DFT results

| formula | symmetry | case | method | remark | result | measured |
|---|---|---|---|---|---|---|
| Nb2RuAu | I4/mmm | - | DFT (r2SCAN) | - | mean Bader charge (Nb) 1.01 e; mean Bader charge (Ru) -0.77 e; mean Bader charge (Au) -1.26 e | - |
| defect chalcopyrite ZnAl2Te4(100) on tetragonal GeO2(110) | - | - | r2SCAN+rVV10 | - | work of separation 0.237 J/m²; shortest distance across 1.82 Å; interface dipole -0.354 eV | - |
| CmSI | R-3m | - | r2SCAN+rVV10 | - | bulk modulus 26 GPa | - |
| PbSnCl6 | R-3 | - | r2SCAN+rVV10 | - | mean Bader basin volume (Pb) 24.6 Å³; mean Bader basin volume (Sn) 12.5 Å³; mean Bader basin volume (Cl) 30.0 Å³ | - |
| HfS2 | Fd-3m | - | HSE06+D3(BJ) | - | calculated band gap 1.34 eV | HfS2 (C6): band gap = 1.96 eV (indirect) |
| amorphous Ge15P10Se40Te35 | - | - | r2SCAN+rVV10 | a learned potential made the glass; its conductivities tend to be high | Cahill-Pohl minimum thermal conductivity at 300 K 0.24 W/(m K); Cahill-Pohl minimum thermal conductivity at high temperature 0.25 W/(m K); longitudinal speed of sound 2.17 km/s; transverse speed of sound 1.18 km/s | - |
| BaAl4Se7 | Pc | - | r2SCAN-L | - | formation energy -1.24 eV/atom | - |
| Fe3Nb(PO4)6 | R3 | - | r2SCAN+U | - | log moment slope with log volume 0.39; hydrostatic bulk modulus 36.0 GPa | - |
| Cmmm BiTi8O7(010) on P21/c SrNb2O6(011) | - | - | r2SCAN+rVV10 | this method failed a lab check: work of separation | work of separation 0.881 J/m² | - |
| Heusler MnCo2Si | Fm-3m | +1.6% equibiaxial strain in (001) | SCAN | - | net magnetic moment 1.25 μB/atom | unstrained MnCo2Si (full-Heusler, Fm-3m): saturation moment per atom = 1.27 μB (bulk) |
| tetragonal ZnSiAs2(101)/tetragonal AgAlS2(101) heterojunction | - | - | hybrid DFT (HSE06) | this method missed its lab check | valence offset (film less substrate) 0.93 eV; conduction offset (film less substrate) -0.56 eV | - |
| hexagonal GST225 | P-3m1 | antimony 3d5/2 core state | hybrid DFT (HSE06) | - | binding energy from the valence band top 526.18 eV | - |